DFT results

VMoIrCu (Pmmm)
functional: PBEsol
conventional cell volume: 53.28 Å³
number of atoms in the cell: 4
volume per atom: 13.32 Å³

BaH2 (Pnma)
functional: optB88-vdW
cell volume V: 221.4 Å³
number of formula units Z: 4

BaMgSeTe (R3m)
functional: PBE
conventional cell volume (hexagonal axes, 12 atoms): 377.9 Å³
volume per atom: 31.49 Å³

Hf3FeRh2 (P4/mmm)
functional: PBEsol
volume of the conventional unit cell (Z = 1): 96.91 Å³
volume per atom: 16.15 Å³

PbGe (P6_3/mmc)
functional: r²SCAN
cell volume (4 atoms): 105.7 Å³

Y2CoNi4Ge3 (P-4m2)
functional: PBEsol
cell volume V (Z = 1): 151.0 Å³
volume per atom: 15.10 Å³

InScN2 (P3m1)
functional: PBEsol
unit cell volume: 117.0 Å³
number of formula units Z: 2

Li3YAs2 (P-3m1)
functional: r2SCAN+SOC
unit-cell volume (6 atoms): 104.7 Å³